Computed values

Task: estimate the r2SCAN result for GaAlSe3 (Cmc21).
Answer: refractive index n_a (E ∥ a) 2.672, refractive index for light polarized along the b axis 2.347 and n_c 2.785

Task: estimate the r2SCAN and r2SCAN+rVV10 result for MgCd2Te3 (Cc, #9).
Answer: index of refraction (polarization at polar angle 84° from z, azimuth 180° from x) 2.536, refractive index for light polarized along the b axis 2.536 and index of refraction (polarization at polar angle 6° from z, azimuth 0° from x) 2.540

Q: What does r2SCAN give for MgGa2SnAs4 (I-42m)?
A: The refractive index for light polarized perpendicular to the c axis is 3.304 and the n_c is 3.350.

Q: What does r2SCAN give for Zn3BeS4 (I-42m)?
A: The refractive index for light polarized perpendicular to the c axis is 2.311 and the n_c is 2.303.

Q: What does r2SCAN and r2SCAN+rVV10 give for 3R-zirconium dichloride?
A: The refractive index for light polarized perpendicular to the c axis is 3.379 and the n_c is 1.929.

Task: estimate the r2SCAN result for CuBO2 (I-42d, #122).
Answer: refractive index for light polarized perpendicular to the c axis 2.074 and n_c 2.087

Task: estimate the r2SCAN result for YScO2S (P4mm, #99).
Answer: refractive index for light polarized perpendicular to the c axis 2.140 and n_c 2.123

Task: estimate the r2SCAN result for ordered W0.5Mo0.5Se2 (P-6m2, #187).
Answer: refractive index for light polarized perpendicular to the c axis 3.897 and n_c 2.560